Within r²SCAN, Cu5Sn4 with Pt substituted for 3 of the 15 Cu atoms is found to have a volume change on forming from the elements of -6.58 %, a heat of formation of -0.1821 eV/atom and an energy above competing phases of 0.0150 eV/atom. Within r²SCAN, Ag9In4 with Pb substituted for 3 of the 16 In atoms is found to have a volume change on forming from the elements of -5.19 %, a heat of formation of -0.0264 eV/atom and an energy above competing phases of 0.019 eV/atom. Pt2Ga3(s) was studied in r²SCAN, where its volume change on forming from the elements equals -7.18 %, its heat of formation equals -310.0 kJ/mol and its energy above competing phases equals 2.75 kJ/mol. Within r²SCAN, Ni3Sn4 with Ag substituted for 2 of the 9 Ni atoms is found to have a volume change on forming from the elements of -9.31 %, a heat of formation of -0.164 eV/atom and an energy above competing phases of 0.029 eV/atom. Within r²SCAN, co-substituted CuSn (Zn on 2/10 Cu sites, In on 5/10 Sn sites) is found to have a volume change on forming from the elements of -2.78 %, a heat of formation of -0.0346 eV/atom and an energy above competing phases of 0.017 eV/atom. Within r²SCAN, co-substituted Pd2Ga (Ni on 8/16 Pd sites, Pb on 2/8 Ga sites) (remark: it fails the test of stability) is found to have a volume change on forming from the elements of -11.8 %, a heat of formation of -0.333 eV/atom and an energy above competing phases of 0.097 eV/atom. Within r²SCAN, AuSb2(s) is found to have a volume change on forming from the elements of -5.36 %, a heat of formation of -17.31 kJ/mol and an energy above competing phases of -17.4 kJ/mol. Within r²SCAN, Au8Al3 with Pt substituted for 4 of the 32 Au atoms is found to have a volume change on forming from the elements of -2.08 %, a heat of formation of -0.346 eV/atom and an energy above competing phases of 0.047 eV/atom. Within r²SCAN, Pt2Al3 with In substituted for 5 of the 12 Al atoms (remark: it fails the test of stability) is found to have a volume change on forming from the elements of -3.26 %, a heat of formation of -0.8558 eV/atom and an energy above competing phases of 0.0560 eV/atom. Within r²SCAN, CuSn with Pd substituted for 5 of the 10 Cu atoms is found to have a volume change on forming from the elements of -4.76 %, a heat of formation of -0.3140 eV/atom and an energy above competing phases of 0.0005 eV/atom. PdSb(s) was studied in r²SCAN, where its volume change on forming from the elements equals -11.3 %, its heat of formation equals -84.2 kJ/mol, its energy above competing phases equals -6.6 kJ/mol, its Young's modulus equals 92.5 GPa, its bulk modulus equals 115 GPa and its shear modulus equals 34 GPa. Within r²SCAN, Ag9In4 with Zn substituted for 2 of the 16 In atoms is found to have a volume change on forming from the elements of -5.51 %, a heat of formation of -0.0530 eV/atom and an energy above competing phases of -0.0016 eV/atom.